Formula; Space group; Method; Unit cell volume [Å³]; Number of formula units Z
LiLaPt2Al2; P-3m1, trigonal; HSE06; 113.4; 1